LiPdBe2 (P4/mmm) was studied in r2SCAN, where its volume of the conventional unit cell (Z = 1) equals 45.60 Å³ and its volume per atom equals 11.40 Å³.

GaFeGe (F-43m) was studied in r2SCAN (remark: doubtful: a missing or small moment may come from starting with too little spin, or none), where its volume of the conventional unit cell equals 176.5 Å³, its number of formula units Z equals 4 and its volume per atom equals 14.71 Å³.

Heusler MnCo2Si (Fm-3m) was studied in PBEsol, where its volume of the conventional unit cell (16 atoms) equals 171.9 Å³.

GeSi4 (C2/m) was studied in r2SCAN, where its volume of the conventional unit cell equals 412.2 Å³ and its number of formula units Z equals 4.